DFT results

At the r²SCAN level, monoclinic BiAg₂AsO₆ in C2 shows a mean distance from As to its 6 nearest neighbours of 1.861 Å and a mean distance from Bi to its 6 nearest neighbours of 2.122 Å.